DFT results

According to PBEsol, NaCl-type lithium iodide (+0.75% (001) biaxial strain) has an energy relative to the unstrained cell of 0.349 meV/atom and a mean in-plane stress, positive in tension of 0.341 GPa.